formula  space group  theory  field gradient Vzz (Rb) [×10²¹ V/m²]  field gradient's asymmetry (Rb)  quadrupole coupling size (Rb) [MHz]  highest NQR line (Rb) [MHz]  field gradient Vzz (Ga) [×10²¹ V/m²]  field gradient's asymmetry (Ga)
orthorhombic Rb₂GaB₅O₁₀·4H₂O  C222₁, no. 20  r²SCAN  3.22  0.76  10.4  5.68  2.16  0.91